First-principles data

ScSi (scandium monosilicide) (No. 62) was studied in r2SCAN meta-GGA, where its wavelength (dip in reflectance) equals 440 nm and its reflectance (dip in reflectance) equals 42 %. Mg2Ag3Zn2 (No. 12) was studied in r2SCAN meta-GGA, where its wavelength (dip in reflectance) equals 610 nm and its reflectance (dip in reflectance) equals 65 %. Within r2SCAN meta-GGA, Mg6AgGa5 (No. 65) is found to have a wavelength (dip in reflectance) of 620 nm and a reflectance (dip in reflectance) of 69 %. Within r2SCAN meta-GGA, B32 LiGa is found to have a wavelength (dip in reflectance) of 610 nm and a reflectance (dip in reflectance) of 54 %. Within r2SCAN meta-GGA, Y4IrGe8 (No. 25) is found to have a wavelength (dip in reflectance) of 510 nm and a reflectance (dip in reflectance) of 45 %. Within r2SCAN meta-GGA, BaAg2Al (No. 166) is found to have a wavelength (dip in reflectance) of 400 nm and a reflectance (dip in reflectance) of 22 %. ScI2 (scandium(II) iodide) (No. 186) was studied in r2SCAN+rVV10, where its wavelength (dip in reflectance) equals 660 nm and its reflectance (dip in reflectance) equals 6 %. Ca2Pd2Cu4P5 (I4/mmm) was studied in r2SCAN meta-GGA, where its wavelength (dip in reflectance) equals 720 nm and its reflectance (dip in reflectance) equals 31 %. Within r2SCAN meta-GGA, Sr2MgAu3As4 (No. 115) is found to have a wavelength (dip in reflectance) of 560 nm and a reflectance (dip in reflectance) of 37 %. Within r2SCAN meta-GGA, Sc4Se3S (Cmmm) is found to have a wavelength (dip in reflectance) of 440 nm and a reflectance (dip in reflectance) of 9 %. Within r2SCAN meta-GGA, Zr2CuAu (No. 51) is found to have a wavelength (dip in reflectance) of 700 nm and a reflectance (dip in reflectance) of 50 %. Ba2AgAu4Ge3 (No. 115) was studied in r2SCAN meta-GGA, where its wavelength (dip in reflectance) equals 720 nm and its reflectance (dip in reflectance) equals 48 %. Within r2SCAN meta-GGA, MgRuAl (No. 107) is found to have a wavelength (dip in reflectance) of 580 nm and a reflectance (dip in reflectance) of 41 %. La4PtAg3 (P4/mmm) was studied in r2SCAN meta-GGA, where its wavelength (dip in reflectance) equals 610 nm and its reflectance (dip in reflectance) equals 45 %. Ba2Ag3AuSb4 (No. 115) was studied in r2SCAN+rVV10, where its wavelength (dip in reflectance) equals 690 nm and its reflectance (dip in reflectance) equals 35 %. Within r2SCAN meta-GGA, YScIr2 (Fm-3m) is found to have a wavelength (dip in reflectance) of 420 nm and a reflectance (dip in reflectance) of 27 %.